First-principles data

## Ti6Sn2P (P-62m)
r2SCAN results
reflectance at 450 nm: 50 %
reflectance at 550 nm: 46 %
reflectance at 633 nm: 55 %
reflectance at 650 nm: 58 %

## BaCa4Zn2 (Cmmm)
r2SCAN results
reflectance at 450 nm: 48 %
reflectance at 550 nm: 62 %
reflectance at 633 nm: 66 %
reflectance at 650 nm: 67 %

## Ta2VC2 (C2/m)
r2SCAN results
reflectance at 450 nm: 46 %
reflectance at 550 nm: 49 %
reflectance at 633 nm: 50 %
reflectance at 650 nm: 50 %

## V2WRu (P4/mmm)
r2SCAN results
reflectance at 450 nm: 60 %
reflectance at 550 nm: 62 %
reflectance at 633 nm: 65 %
reflectance at 650 nm: 65 %

## Ti2TaPd8 (C2/m)
r2SCAN results
reflectance at 450 nm: 54 %
reflectance at 550 nm: 55 %
reflectance at 633 nm: 55 %
reflectance at 650 nm: 54 %

## LaPt4Zn (P-6m2)
r2SCAN results
reflectance at 450 nm: 48 %
reflectance at 550 nm: 57 %
reflectance at 633 nm: 57 %
reflectance at 650 nm: 58 %

## HfPdSn (P63mc)
r2SCAN results
reflectance at 450 nm: 46 %
reflectance at 550 nm: 49 %
reflectance at 633 nm: 51 %
reflectance at 650 nm: 52 %

## Sc3MgIr4 (R-3m)
r2SCAN results
reflectance at 450 nm: 36 %
reflectance at 550 nm: 55 %
reflectance at 633 nm: 62 %
reflectance at 650 nm: 63 %

## La2Rh4ZnSi3 (P-4m2)
r2SCAN results
reflectance at 450 nm: 45 %
reflectance at 550 nm: 50 %
reflectance at 633 nm: 53 %
reflectance at 650 nm: 53 %

## AgGa (Pnma)
r2SCAN results
reflectance at 450 nm: 75 %
reflectance at 550 nm: 73 %
reflectance at 633 nm: 73 %
reflectance at 650 nm: 72 %

## Zr2GeN (P63/mmc)
r2SCAN results
reflectance at 450 nm: 54 %
reflectance at 550 nm: 53 %
reflectance at 633 nm: 51 %
reflectance at 650 nm: 52 %

## Ti3Co2In (P4/mmm)
r2SCAN results
reflectance at 450 nm: 52 %
reflectance at 550 nm: 49 %
reflectance at 633 nm: 48 %
reflectance at 650 nm: 47 %

## VMoRu2 (P4/mmm)
r2SCAN results
reflectance at 450 nm: 63 %
reflectance at 550 nm: 64 %
reflectance at 633 nm: 65 %
reflectance at 650 nm: 66 %

## Rh3Al (I4/mmm)
r2SCAN results
reflectance at 450 nm: 63 %
reflectance at 550 nm: 63 %
reflectance at 633 nm: 68 %
reflectance at 650 nm: 69 %

## ZrIrPdSn (F-43m)
r2SCAN results
reflectance at 450 nm: 43 %
reflectance at 550 nm: 48 %
reflectance at 633 nm: 48 %
reflectance at 650 nm: 47 %

## MnNbS4 (C2/m)
r2SCAN+rVV10 results
reflectance at 450 nm: 34 %
reflectance at 550 nm: 39 %
reflectance at 633 nm: 40 %
reflectance at 650 nm: 40 %

## Sc5AuGa2 (I4/mcm)
r2SCAN results
reflectance at 450 nm: 37 %
reflectance at 550 nm: 44 %
reflectance at 633 nm: 56 %
reflectance at 650 nm: 57 %

## V3Rh (Immm)
r2SCAN results
reflectance at 450 nm: 56 %
reflectance at 550 nm: 61 %
reflectance at 633 nm: 67 %
reflectance at 650 nm: 67 %

## CuCo4S8 (F-43m)
r2SCAN results
reflectance at 450 nm: 47 %
reflectance at 550 nm: 43 %
reflectance at 633 nm: 37 %
reflectance at 650 nm: 37 %

## MgZr2Au6 (C2/m)
r2SCAN results
reflectance at 450 nm: 49 %
reflectance at 550 nm: 51 %
reflectance at 633 nm: 49 %
reflectance at 650 nm: 49 %

## LaRuH5 (P21/m)
r2SCAN results
reflectance at 450 nm: 31 %
reflectance at 550 nm: 26 %
reflectance at 633 nm: 26 %
reflectance at 650 nm: 26 %

## Sc2CoSi3 (Cm)
r2SCAN results
reflectance at 450 nm: 49 %
reflectance at 550 nm: 53 %
reflectance at 633 nm: 56 %
reflectance at 650 nm: 56 %

## SrPt6Al12 (R-3m)
r2SCAN results
reflectance at 450 nm: 55 %
reflectance at 550 nm: 55 %
reflectance at 633 nm: 54 %
reflectance at 650 nm: 54 %

## YMgZn (Pnma)
r2SCAN results
reflectance at 450 nm: 53 %
reflectance at 550 nm: 50 %
reflectance at 633 nm: 48 %
reflectance at 650 nm: 49 %